Computed values

AgI3 in P-6m2 was studied in r²SCAN, where its cell volume V (4 atoms) equals 157.2 Å³.